Calculated properties

Q: What does PBEsol give for NdCoSb2 (neodymium cobalt antimonide) (space group P4/nmm, No. 129) (remark: doubtful: the cells may be in different spin or electronic states, so their differences needn't come from the stated change; other calculations of this phase find no net moment)?
A: The magnetic moment is 4.09 μB/formula unit.

Q: What does r2SCAN give for MgMoB4 (space group P6/mmm)?
A: The total spin moment is 0.00 μB/formula unit.

Task: estimate the r2SCAN result for layered perovskite Sr2MoO4.
Answer: net magnetic moment per formula unit 0.00 μB

Q: What does r2SCAN+U give for MgFeO3 (magnesium iron oxide) (space group R3, No. 146)?
A: The magnetic moment is 4.0 μB per formula unit.

Q: What does PBEsol+U give for Pb2MnO3 (lead manganese oxide) (space group P-3m1, No. 164) (remark: another spin order may be lower)?
A: The magnetic moment is 4.07 μB/formula unit.

Q: What does HSE06 give for MgPtAu2O4 (magnesium platinum gold oxide) (space group P2/m, No. 10)?
A: The magnetic moment is 0.00 μB per formula unit.

Q: What does HSE06 give for VFeAs2 (vanadium iron arsenide) (space group Pmc2_1, No. 26) (remark: other calculations of this phase find no net moment)?
A: The net magnetic moment is 3.24 μB per formula unit.

Q: What does r2SCAN give for Sc2Mo intermetallic (space group C2/m, No. 12)?
A: The net moment is 0.58 μB per formula unit.

Task: estimate the r2SCAN result for BiCu16Hg8Si7Te31I (space group Cm).
Answer: net moment 0.00 μB per formula unit

Q: What does r2SCAN+U give for Ra3CoO5 (radium cobalt oxide) (space group I4/mcm, No. 140)?
A: The magnetic moment is 0.00 μB per formula unit.

Q: What does r2SCAN give for Bi8V7MoO32 (bismuth vanadium molybdenum oxide) (space group C2, No. 5)?
A: The magnetic moment per formula unit is 0.00 μB.

Task: estimate the r2SCAN+rVV10 result for Cs2PtXe2 (space group I-42d, No. 122).
Answer: magnetic moment per formula unit 0.00 μB

Task: estimate the r2SCAN result for Cd4Zn11CrSe16 (cadmium zinc chromium selenide) (space group I222, No. 23) (remark: the magnetic order is undecided).
Answer: total spin moment 4.00 μB/formula unit

Q: What does r2SCAN give for Rb3NaW2O8 (rubidium sodium tungsten oxide) (space group P-3m1, No. 164)?
A: The magnetic moment per formula unit is 0.00 μB.

Task: estimate the r2SCAN result for Ba3LuSb2O9 (space group C2/m, No. 12).
Answer: magnetic moment 0.00 μB per formula unit

Task: estimate the r2SCAN result for Mn4AuAl intermetallic (space group P4/mmm, No. 123).
Answer: total magnetic moment per formula unit 0.00 μB

Q: What does r2SCAN+rVV10 give for Ca2SnI3 (space group R-3m)?
A: The total magnetic moment is 0.00 μB/formula unit.

Q: What does r2SCAN give for Zn2TiMoN4 (zinc titanium molybdenum nitride) (space group R3m, No. 160)?
A: The net moment is 0.00 μB per formula unit.

Task: estimate the r2SCAN result for Cu2ZrTe2Se (space group C2/m, No. 12).
Answer: magnetic moment 0.00 μB/formula unit

Task: estimate the r2SCAN result for MnS (manganese sulfide) (space group P6_3/mmc, No. 194).
Answer: magnetic moment 0.00 μB/formula unit

Q: What does HSEsol give for MnCl2 (manganese chloride) (space group P-3m1, No. 164) (remark: not the ground state)?
A: The total magnetic moment is 5.00 μB/formula unit.

Q: What does r2SCAN+rVV10 give for Mg7Hg6ReTe14 (space group R3)?
A: The net magnetic moment is 0.00 μB per formula unit.

Q: What does r2SCAN+rVV10 give for Sn3MoO6 (tin molybdenum oxide) (space group P-1, No. 2)?
A: The net moment is 0.00 μB/formula unit.

Task: estimate the PBE result for CsRbCl2 (cesium rubidium chloride) (space group Fm-3m, No. 225).
Answer: magnetic moment 0.00 μB per formula unit